According to r²SCAN, FeSc$_6$Sb$_2$ (P$\bar{6}$2m) has an energy above the convex hull of 19 meV per atom, a cohesive energy (E$_{coh}$) of 4.38 eV/atom, a N(E$_F$) of 0.65 per eV per atom, an unenhanced Sommerfeld coefficient γ of 13.77 mJ/(mol K²), a calculated density of 4.73 g/cc and a ΔH$_f$ (incl. SOC) of -0.607 eV/atom.
According to r²SCAN, Ce$_8$C$_3$O$_4$N (R$\bar{3}$m) has an energy above the convex hull of 1 meV per atom, a cohesive energy (E$_{coh}$) of 6.36 eV/atom, a N(E$_F$) of 0.69 per eV per atom, an unenhanced Sommerfeld coefficient γ of 26.1 mJ/(mol K²) and a calculated density of 7.64 g/cc.
At the r²SCAN level, V$_4$NiS$_8$ (P6$_3$/mmc) shows an energy above the convex hull of 39 meV per atom, a cohesive energy (E$_{coh}$) of 4.63 eV/atom, a N(E$_F$) of 0.12 per eV per atom, an unenhanced Sommerfeld coefficient γ of 3.6 mJ/(mol K²) and a calculated density of 4.07 g/cc.
According to r²SCAN, PdRhAs (P4/nmm) has an energy above the convex hull of 0.0 meV per atom, a cohesive energy (E$_{coh}$) of 4.63 eV/atom, a N(E$_F$) of 0.14 per eV per atom, an unenhanced Sommerfeld coefficient γ of 0.96 mJ/(mol K²) and a calculated density of 10.12 g/cc.
According to r²SCAN, AlSrF$_6$ (Fm$\bar{3}$m) has an energy above the convex hull of 168 meV per atom, a cohesive energy (E$_{coh}$) of 4.72 eV/atom, a N(E$_F$) of 1.35 per eV per atom, an unenhanced Sommerfeld coefficient γ of 25.52 mJ/(mol K²) and a calculated density of 2.55 g/cc.
At the r²SCAN level, Pd$_2$YP$_2$ (P4/nmm) shows an energy above the convex hull of 114 meV per atom, a cohesive energy (E$_{coh}$) of 4.77 eV/atom, a N(E$_F$) of 0.28 per eV per atom, an unenhanced Sommerfeld coefficient γ of 3.35 mJ/(mol K²) and a calculated density of 7.11 g/cc.
According to r²SCAN, SrMgPt (P-62m) has an energy above the convex hull of 29 meV per atom, a cohesive energy (E$_{coh}$) of 3.83 eV/atom, a N(E$_F$) of 0.32 per eV per atom, an unenhanced Sommerfeld coefficient γ of 2.25 mJ/(mol K²), a calculated density of 7.09 g/cc and a ΔH$_f$ (incl. SOC) of -0.730 eV/atom.
At the r²SCAN level, ZrCd3 (Pm-3m) shows an energy above the convex hull of 0.0 meV per atom, a cohesive energy (E$_{coh}$) of 2.36 eV/atom, a N(E$_F$) of 0.73 per eV per atom, an unenhanced Sommerfeld coefficient γ of 6.88 mJ/(mol K²) and a calculated density of 8.42 g/cc.
At the r²SCAN level, WScB$_4$ (P6/mmm) shows an energy above the convex hull of 98 meV per atom, a cohesive energy (E$_{coh}$) of 6.76 eV/atom, a N(E$_F$) of 0.26 per eV per atom, an unenhanced Sommerfeld coefficient γ of 3.72 mJ/(mol K²), a calculated density of 8.21 g/cc and a ΔH$_f$ (incl. SOC) of -0.622 eV/atom.
According to r2SCAN+rVV10, Bi$_3$Y$_8$AsTe$_4$ (R$\bar{3}$m) has an energy above the convex hull of 23 meV per atom, a cohesive energy (E$_{coh}$) of 4.92 eV/atom, a N(E$_F$) of 0.43 per eV per atom, an unenhanced Sommerfeld coefficient γ of 16.2 mJ/(mol K²), a calculated density of 6.83 g/cc and a ΔH$_f$ (incl. SOC) of -1.441 eV/atom.
At the r2SCAN+rVV10 level, MnBaC (P4/nmm) shows an energy above the convex hull of 50 meV per atom, a cohesive energy (E$_{coh}$) of 4.51 eV/atom, a N(E$_F$) of 0.30 per eV per atom, an unenhanced Sommerfeld coefficient γ of 2.16 mJ/(mol K²) and a calculated density of 5.55 g/cc.
According to r²SCAN, KMnUS3 (Cmcm) has an energy above the convex hull of 13 meV per atom, a cohesive energy (E$_{coh}$) of 4.65 eV/atom, a N(E$_F$) of 0.19 per eV per atom, an unenhanced Sommerfeld coefficient γ of 2.76 mJ/(mol K²), a calculated density of 4.66 g/cc and a ΔH$_f$ (incl. SOC) of -1.571 eV/atom.
According to r²SCAN, Mo$_5$As$_4$ (I4/m) has an energy above the convex hull of 0.0 meV per atom, a cohesive energy (E$_{coh}$) of 4.72 eV/atom, a N(E$_F$) of 0.41 per eV per atom, an unenhanced Sommerfeld coefficient γ of 8.64 mJ/(mol K²) and a calculated density of 8.49 g/cc.
At the r²SCAN level, RuNi$_2$Zr$_3$ (P4/mmm) shows an energy above the convex hull of 102 meV per atom, a cohesive energy (E$_{coh}$) of 5.89 eV/atom, a N(E$_F$) of 0.77 per eV per atom, an unenhanced Sommerfeld coefficient γ of 10.92 mJ/(mol K²) and a calculated density of 8.17 g/cc.
According to r²SCAN, Rh$_2$SrAs$_2$ (P4/nmm) has an energy above the convex hull of 48 meV per atom, a cohesive energy (E$_{coh}$) of 4.53 eV/atom, a N(E$_F$) of 0.51 per eV per atom, an unenhanced Sommerfeld coefficient γ of 6.00 mJ/(mol K²) and a calculated density of 7.84 g/cc.
At the r²SCAN level, In$_4$RhNiEu$_2$ (Amm2) shows an energy above the convex hull of 13 meV per atom, a cohesive energy (E$_{coh}$) of 3.57 eV/atom, a N(E$_F$) of 0.72 per eV per atom, an unenhanced Sommerfeld coefficient γ of 13.52 mJ/(mol K²) and a calculated density of 8.54 g/cc.
At the r²SCAN level, FeNi4 (Immm) shows an energy above the convex hull of 52 meV per atom, a cohesive energy (E$_{coh}$) of 4.71 eV/atom, a N(E$_F$) of 0.93 per eV per atom, an unenhanced Sommerfeld coefficient γ of 11.00 mJ/(mol K²) and a calculated density of 8.97 g/cc. Experimentally, Fe0.2Ni0.8 (alloy, fcc, Fm-3m) has a density of 8.65 g/cm³ (298 K).
According to r²SCAN, GaZn$_{11}$Y (C2/m) has an energy above the convex hull of 21 meV per atom, a cohesive energy (E$_{coh}$) of 1.97 eV/atom, a N(E$_F$) of 0.22 per eV per atom, an unenhanced Sommerfeld coefficient γ of 6.6 mJ/(mol K²) and a calculated density of 7.33 g/cc.
According to r²SCAN, Mg2NbRh4In (P4/mmm) has an energy above the convex hull of 0.0 meV per atom, a cohesive energy (E$_{coh}$) of 4.88 eV/atom, a N(E$_F$) of 0.25 per eV per atom, an unenhanced Sommerfeld coefficient γ of 4.72 mJ/(mol K²) and a calculated density of 9.00 g/cc.
At the r²SCAN level, Ir$_3$Rh$_2$La$_2$B$_4$ (Fmmm) shows an energy above the convex hull of 37 meV per atom, a cohesive energy (E$_{coh}$) of 6.68 eV/atom, a N(E$_F$) of 0.27 per eV per atom, an unenhanced Sommerfeld coefficient γ of 7.0 mJ/(mol K²), a calculated density of 11.59 g/cc and a ΔH$_f$ (incl. SOC) of -0.769 eV/atom.
At the r²SCAN level, Ag$_2$La$_6$C (P2$_1$/c) shows an energy above the convex hull of 12 meV per atom, a cohesive energy (E$_{coh}$) of 4.29 eV/atom, a N(E$_F$) of 0.96 per eV per atom, an unenhanced Sommerfeld coefficient γ of 20.43 mJ/(mol K²) and a calculated density of 6.36 g/cc.
According to r²SCAN, Sr2Ag7In12 (P-6) has an energy above the convex hull of 38 meV per atom, a cohesive energy (E$_{coh}$) of 2.70 eV/atom, a N(E$_F$) of 0.37 per eV per atom, an unenhanced Sommerfeld coefficient γ of 18.3 mJ/(mol K²) and a calculated density of 7.66 g/cc.
According to r²SCAN, WNb$_3$S$_6$ (P6$_3$22) has an energy above the convex hull of 90 meV per atom, a cohesive energy (E$_{coh}$) of 5.62 eV/atom, a N(E$_F$) of 0.18 per eV per atom, an unenhanced Sommerfeld coefficient γ of 4.2 mJ/(mol K²), a calculated density of 6.12 g/cc and a ΔH$_f$ (incl. SOC) of -1.116 eV/atom.
According to r²SCAN, Pt$_3$Y$_2$ (C2/m) has an energy above the convex hull of 4 meV per atom, a cohesive energy (E$_{coh}$) of 6.32 eV/atom, a N(E$_F$) of 0.50 per eV per atom, an unenhanced Sommerfeld coefficient γ of 5.85 mJ/(mol K²), a calculated density of 12.42 g/cc and a ΔH$_f$ (incl. SOC) of -1.230 eV/atom.
According to r²SCAN, Bi$_2$IrHf$_6$ (P$\bar{6}$2m) has an energy above the convex hull of 0.0 meV per atom, a cohesive energy (E$_{coh}$) of 5.97 eV/atom, a N(E$_F$) of 0.50 per eV per atom, an unenhanced Sommerfeld coefficient γ of 10.62 mJ/(mol K²), a calculated density of 14.18 g/cc and a ΔH$_f$ (incl. SOC) of -0.416 eV/atom.
At the r²SCAN level, Ga$_4$Ag$_3$MgCa$_2$ (P$\bar{4}$m2) shows an energy above the convex hull of 113 meV per atom, a cohesive energy (E$_{coh}$) of 2.88 eV/atom, a N(E$_F$) of 0.46 per eV per atom, an unenhanced Sommerfeld coefficient γ of 10.9 mJ/(mol K²) and a calculated density of 5.64 g/cc.
At the r2SCAN+rVV10 level, Bi$_2$Sr$_6$PSe (P2$_1$/c) shows an energy above the convex hull of 88 meV per atom, a cohesive energy (E$_{coh}$) of 3.62 eV/atom, a N(E$_F$) of 0.27 per eV per atom, an unenhanced Sommerfeld coefficient γ of 6.3 mJ/(mol K²), a calculated density of 4.74 g/cc and a ΔH$_f$ (incl. SOC) of -1.310 eV/atom.
According to r²SCAN, Sc$_8$C$_3$P$_2$ (C2/m) has an energy above the convex hull of 106 meV per atom, a cohesive energy (E$_{coh}$) of 5.60 eV/atom, a N(E$_F$) of 0.58 per eV per atom, an unenhanced Sommerfeld coefficient γ of 17.8 mJ/(mol K²) and a calculated density of 3.14 g/cc.
According to r²SCAN, Tl$_4$Ac$_3$Li$_2$ (C2/m) has an energy above the convex hull of 7 meV per atom, a cohesive energy (E$_{coh}$) of 2.89 eV/atom, a N(E$_F$) of 0.45 per eV per atom, an unenhanced Sommerfeld coefficient γ of 9.63 mJ/(mol K²), a calculated density of 9.18 g/cc and a ΔH$_f$ (incl. SOC) of -0.480 eV/atom.
According to r²SCAN, AuRh$_4$La$_2$Ge$_3$ (P$\bar{4}$m2) has an energy above the convex hull of 87 meV per atom, a cohesive energy (E$_{coh}$) of 5.30 eV/atom, a N(E$_F$) of 0.49 per eV per atom, an unenhanced Sommerfeld coefficient γ of 11.6 mJ/(mol K²), a calculated density of 9.65 g/cc and a ΔH$_f$ (incl. SOC) of -0.836 eV/atom.
At the r²SCAN level, Sn$_4$CoGd$_2$ (Amm2) shows an energy above the convex hull of 35 meV per atom, a cohesive energy (E$_{coh}$) of 4.18 eV/atom, a N(E$_F$) of 0.45 per eV per atom, an unenhanced Sommerfeld coefficient γ of 7.49 mJ/(mol K²), a calculated density of 8.34 g/cc and a ΔH$_f$ (incl. SOC) of -0.496 eV/atom.
At the r2SCAN+rVV10 level, K$_7$Pt$_4$(CN)$_{16}$·6H$_2$O (P$\bar{1}$) shows an energy above the convex hull of 151 meV per atom, a cohesive energy (E$_{coh}$) of 4.97 eV/atom, a N(E$_F$) of 0.016 per eV per atom, an unenhanced Sommerfeld coefficient γ of 2.4 mJ/(mol K²), a calculated density of 3.01 g/cc and a ΔH$_f$ (incl. SOC) of -0.445 eV/atom.